First-principles data

Calculations on Al3BN2P2 [P-4m2] ((001) in-plane biaxial strain of +0.8%) with LDA yield a min. optical phonon freq. at Γ (imag. as negative) of 172.4 cm⁻¹.

With r2SCAN, we obtain for Fe39Co31B30 metallic glass (remark: a learned potential made the glass) a harmonic lattice specific heat CV at 100 K of 0.222 J g⁻¹ K⁻¹, a harmonic lattice specific heat CV at 150 K of 0.329 J g⁻¹ K⁻¹, a harmonic lattice specific heat CV at 200 K of 0.400 J g⁻¹ K⁻¹, a harmonic lattice specific heat CV at 250 K of 0.447 J g⁻¹ K⁻¹, a harmonic lattice specific heat CV at 300 K of 0.479 J g⁻¹ K⁻¹ and a harmonic lattice specific heat CV at 400 K of 0.517 J g⁻¹ K⁻¹.

With HSE06, we obtain for W vacancy in WMoS4 [Amm2] (remark: further charges may be stable) a (−1/−2) defect level above the top of the valence band of 0.74 eV and a (−1/−2) defect level below the bottom of the conduction band of 0.80 eV.

Calculations on CoHfF6 [R-3] with r2SCAN+U shifted to the HSE06 gap yield an energy at which direct absorption first reaches 1 per micrometre of 6.40 eV, a calculated absorption onset relative to the band gap of 1.19 eV, an energy at which direct absorption first reaches 10 per micrometre of 7.16 eV, a direct contribution to the absorption coefficient at 589 nm of 0.00 per μm and an ideal solar cell efficiency for a 0.5 μm thick absorber with direct absorption only of 0.0 %.

Calculations on Sc4SiS3 [I4/mmm] with r2SCAN yield an electron occupation of the 3d subshell per scandium atom of 1.9, an occupied Sc 3d band center relative to the Fermi level of -3.39 eV, an electron occupation of the 3p subshell per silicon atom of 3.4, an occupied Si 3p band center relative to the Fermi level of -2.34 eV, an electron occupation of the 3p subshell per sulfur atom of 4.8 and an occupied S 3p band center relative to the Fermi level of -5.29 eV.

Calculations on RbSeO3F [Pnma] with r2SCAN+SOC yield a valence-band spin splitting of 0.00 meV, a k-linear spin-splitting coefficient of the valence band of 0.00 eV Å, a spin splitting ΔCB of 0.00 meV and a conduction-band spin-splitting constant α of 0.00 eV Å.

With r2SCAN, we obtain for NiRh6Zn [C2/m] an atomic volume of 13.3 Å³/atom.

With G0W0 from r2SCAN (with r2SCAN's spin-orbit coupling added), we obtain for K3SbO [P3m1] a calculated minimum direct band gap (G0W0+SOC) of 1.79 eV and a calculated ΔEg (direct minus fundamental, SOC-corrected G0W0) of 0.00 eV.

Calculations on AcNiPuS4 [P-1] with r2SCAN yield an electron occupation of the 3d subshell per nickel atom of 8.6, a VBM-referenced center of mass of the occupied Ni 3d partial DOS of -2.37 eV, an electron occupation of the 6d subshell per actinium atom of 1.8, an electron occupation of the 5f subshell per actinium atom of 0.4, a VBM-referenced center of mass of the occupied Ac 5f partial DOS of -2.73 eV and an electron occupation of the 6d subshell per plutonium atom of 2.2.

Calculations on SrPdSn2 [Cmcm] with r2SCAN yield a C44 of 13.7 GPa, a C55 of 48.2 GPa and a C66 of 14.9 GPa.

With r2SCAN+rVV10, we obtain for the WC-type MoP (0001)/trigonal MgCl2 (0001) interface, coincidence cell 2 (remark: this method failed a lab check: work of separation) a separation work of 0.362 J/m².

With DD-r2SCANH with spin-orbit coupling, we obtain for Rb3MgTiBr9 [P-31m] a lowest direct band-to-band transition energy minus band gap in DD-r2SCANH of 0.00 eV.

With r2SCAN, we obtain for Li2NbOF5 [C2] an electron DOS mass mde of 23 mₑ, a NC (300 K) of 2.8e+21 cm^-3, an energy distance from the lowest conduction band to the next of 0.76 eV, a mh* of 18 mₑ, a m*_DOS,h of 17 mₑ and a valence-band effective DOS at 300 K of 1.7e+21 cm^-3.

Calculations on Ni3Cu2Al2 [C2/m] with r2SCAN yield an absolute value of the nuclear quadrupole coupling constant of aluminum of 3.21 MHz and a highest nuclear quadrupole resonance frequency of aluminum of 0.962 MHz.

With r2SCAN, we obtain for FeRu5 [Amm2] an electron occupation of the 3d subshell per iron atom of 6.6, an occupied Fe 3d band center relative to the Fermi level of -3.17 eV, an electron occupation of the 4d subshell per ruthenium atom of 7.2 and an occupied Ru 4d band center relative to the Fermi level of -3.28 eV.

With r2SCAN, we obtain for Eu2NiH6 [I4/mmm] a worst-axis resistivity scaling figure of merit ρ0 × λ of 50.5 ×10⁻¹⁶ Ω m² and a spin polarization of the current of -57 %.

Calculations on Cu2SnGaP4 [I-4] with BEEF-vdW yield an atomic volume of 20.7 Å³/atom.

Calculations on SrAgGe2 [P21/m] with r2SCAN yield a plasma frequency of 3.33 eV, a square root of the mean-square Fermi velocity of 6.43 ×10⁵ m/s, a ρ0λ product of 29.8 ×10⁻¹⁶ Ω m², a minimum plasma frequency of 2.00 eV, a largest principal value of ωp of 4.58 eV and an electrical resistivity times electron mean free path (ρ·λ) for transport along the best axis of 16.5 ×10⁻¹⁶ Ω m².

With r2SCAN+U shifted to the HSE06 gap, we obtain for Sr3CoNbO7 [Aea2] a calculated absorption onset relative to the band gap of 0.91 eV, an energy at which direct absorption first reaches 10 per micrometre of 3.44 eV, a direct contribution to the absorption coefficient at 589 nm of 0.00 per μm and an ideal solar cell efficiency for a 0.5 μm thick absorber with direct absorption only of 5.1 %.

With r2SCAN+D3(BJ), we obtain for K2AuAgS2 [C2/m] a min. optical phonon freq. at Γ (imag. as negative) of 27.04 cm⁻¹, an average electronic part of the relative permittivity of 4.441 and a direction-averaged n(0) of 2.107.

Calculations on Sr2Cu [I4/mcm] (on the lattice of Sr2Au) with LDA yield a density of states N(E) averaged over approximately EF ± 0.2 eV of 0.864 states/eV per atom.

Calculations on BaAsS2 [C2] with r2SCAN+rVV10 yield an electron effective mass at 2° from the a axis of 0.31 mₑ, an electron m* (∥ b) of 0.38 mₑ and an effective electron mass at 2° to the ab-plane normal of 1.3 mₑ.

Calculations on CaMgW2O8 [I-4] with PBEsol (remark: doubtful: the cell is unstable against strain in DFT) yield a G_VRH of 13.54 GPa, a Hill-averaged Young's modulus of 38.67 GPa and a polycrystalline Poisson's ratio ν (Hill average) of 0.429.

Calculations on cesium manganese bromide (CsMnBr3) [P63/mmc] with revPBE+D3 (remark: D3 may have made this false) yield a G (polycrystalline average) of 7.14 GPa, an E_iso of 18.2 GPa, a Poisson's ratio (polycrystalline average) of 0.276, a single-crystal elastic constant C11 of 24.7 GPa, a single-crystal elastic constant C12 of 8.3 GPa and a single-crystal elastic constant C13 of 4.9 GPa.